{"formula": "ordered ZnSe0.5S0.5", "sg": "P3m1", "xc": "r²SCAN", "remark": "signs depend on the cell's orientation", "piezoelectric modulus e15 [C/m²]": 0.07, "piezoelectric modulus e22 [C/m²]": -0.07, "piezoelectric modulus e31 [C/m²]": 0.09, "piezoelectric modulus e33 [C/m²]": -0.11}
{"formula": "Al2CaO6Si", "sg": "Cc", "xc": "r²SCAN", "remark": "signs depend on the cell's orientation", "piezoelectric modulus e31 [C/m²]": 0.01, "piezoelectric modulus e32 [C/m²]": 0.12, "piezoelectric modulus e33 [C/m²]": 0.31, "piezoelectric modulus e35 [C/m²]": 0.06}
{"formula": "MnAl2SeS3", "sg": "P1", "xc": "r²SCAN and HSE06", "remark": "signs depend on the cell's orientation", "piezoelectric modulus e11 [C/m²]": -0.01, "piezoelectric modulus e12 [C/m²]": -0.01, "piezoelectric modulus e13 [C/m²]": -0.02, "piezoelectric modulus e14 [C/m²]": 0.13, "piezoelectric modulus e15 [C/m²]": -0.02, "piezoelectric modulus e16 [C/m²]": 0.00}
{"formula": "Hg3AsSe4Br", "sg": "P63mc", "xc": "r²SCAN+rVV10 and r²SCAN", "remark": "signs depend on the cell's orientation", "piezoelectric modulus e15 [C/m²]": 0.00, "piezoelectric modulus e31 [C/m²]": 0.07, "piezoelectric modulus e33 [C/m²]": 0.16}